DFT results

With r2SCAN+rVV10, we obtain for PtCs3F (space group R-3c, rhombohedral) a density ρ of 5.94 g/cm³, an energy relative to competing phases of 27 meV/atom and an atomization energy per atom of 3.08 eV per atom.